{"compound": "MoBaS3", "space_group": "P63/mmc, hexagonal", "method": "PET-OMat-S (machine-learned potential)", "cell volume V [Å³]": 233.4, "number of formula units Z": 2, "volume per atom [Å³]": 23.34}
{"compound": "Pb3Sn2S3Se2", "space_group": "R-3m, rhombohedral", "method": "PBEsol", "unit-cell volume (hexagonal axes, Z = 3) [Å³]": 778.2}
{"compound": "NiCu", "space_group": "P4/nmm", "method": "PBEsol", "unit cell volume (Z = 2) [Å³]": 43.27}
{"compound": "Fe2ScCP", "space_group": "Cmcm, orthorhombic", "method": "PBEsol", "unit-cell volume [Å³]": 227.9, "number of atoms in the cell": 20, "volume per atom [Å³]": 11.40}
{"compound": "ZrHfO4", "space_group": "P-4m2, tetragonal", "method": "BLYP", "unit cell volume (6 atoms) [Å³]": 71.60}
{"compound": "Ba4Ag8SnBiAs6", "space_group": "I-42m", "method": "PET-MAD-S 1.6 (machine-learned potential)", "unit cell volume (40 atoms) [Å³]": 983.4}
{"compound": "CrTiO4(SO4)", "space_group": "P1", "method": "r2SCAN+U", "unit-cell volume (33 atoms) [Å³]": 486.8}
{"compound": "Mo3Fe2NaO12", "space_group": "P-1, triclinic", "method": "r2SCAN+U", "unit-cell volume (Z = 2) [Å³]": 524.5}
{"compound": "Zn6Mg2SeSTe6", "space_group": "Cm, monoclinic", "method": "SevenNet-l3i5 (machine-learned potential)", "cell volume [Å³]": 912.8, "number of formula units Z": 2}
{"compound": "PtLa2Si2", "space_group": "C2/m, monoclinic", "method": "PBEsol", "unit cell volume [Å³]": 454.5, "number of formula units Z": 4}
{"compound": "MgCuPBr", "space_group": "P4/mmm", "method": "LDA", "unit-cell volume (4 atoms) [Å³]": 70.70}
{"compound": "zincblende MgS", "method": "HSE06", "volume of the conventional unit cell [Å³]": 181.6, "number of atoms in the cell": 8}
{"compound": "AlNi9Si2", "space_group": "P-3m1, trigonal", "method": "r2SCAN", "cell volume (Z = 1) [Å³]": 126.8}
{"compound": "PbZn2Se2Te", "space_group": "P3m1", "method": "PBEsol", "cell volume (12 atoms) [Å³]": 341.1, "volume per atom [Å³]": 28.43}
{"compound": "anatase HfO2", "space_group": "I41/amd, tetragonal", "method": "r2SCAN", "unit cell volume [Å³]": 168.1, "number of atoms in the cell": 12}
{"compound": "PtIr", "space_group": "P4/mmm, tetragonal", "method": "PW91", "unit cell volume [Å³]": 30.40, "number of formula units Z": 1, "volume per atom [Å³]": 15.20}
{"compound": "VCuBr4", "space_group": "Cmcm, orthorhombic", "method": "r2SCAN+U+rVV10", "volume of the unit cell [Å³]": 588.0, "number of atoms in the cell": 24}
{"compound": "rock-salt LaSe", "method": "r2SCAN", "unit cell volume [Å³]": 227.4, "number of atoms in the cell": 8, "volume per atom [Å³]": 28.43}
{"compound": "NbRuSr2O6", "space_group": "P4/mbm, tetragonal", "method": "r2SCAN", "unit cell volume [Å³]": 252.0, "number of atoms in the cell": 20, "volume per atom [Å³]": 12.60}
{"compound": "Ta4Ti8Sc4Zn7MgO40", "space_group": "P2, monoclinic", "method": "r2SCAN", "unit cell volume [Å³]": 771.8, "number of formula units Z": 1}
{"compound": "Cu4Cd", "space_group": "I4/m, tetragonal", "method": "PET-OMAD-S (machine-learned potential)", "unit-cell volume (10 atoms) [Å³]": 129.3}
{"compound": "NbKF6", "space_group": "F-43m, cubic", "method": "PBE0", "volume of the conventional unit cell (32 atoms) [Å³]": 667.2}
{"compound": "PtS2", "space_group": "P-3m1, trigonal", "method": "rev-vdW-DF2", "unit cell volume [Å³]": 54.70, "number of formula units Z": 1, "volume per atom [Å³]": 18.23}
{"compound": "Rh2Ca", "space_group": "Fd-3m, cubic", "method": "PBE", "unit cell volume [Å³]": 432.7, "number of atoms in the cell": 24}